Simulation summary

Calculations on GeSi2O6 [C2] (temperature: 300) with HSE06 hybrid DFT yield a BTE-calculated κ_latt in the direction of easiest heat flow at 300 K (DFT-HSE06) of 6.81 W m-1 K-1, a κL,avg (300 K, isotopically pure, BTE, HSE06) of 5.01 W m-1 K-1, a four-phonon scattering fraction for heat-carrying phonons at 300 K (BTE, HSE06) of 34.1 %, a phonon mean-free-path at a normalised accumulated thermal conductivity of 0.5 at 300 K (Peierls–Boltzmann equation, HSE06) of 12.7 nm, an aa component of the lattice thermal conductivity tensor at 300 K (phonon Boltzmann equation, DFT-HSE06) of 3.67 W m-1 K-1 and a κ_lat along the b axis at 300 K from the phonon Boltzmann equation in HSE06 of 4.47 W m-1 K-1. Calculations on Cu3NaO2 [Ibam] with HSE06 hybrid DFT yield a BTE-calculated κ_latt in the direction of easiest heat flow at 300 K (DFT-HSE06) of 8.23 W m-1 K-1.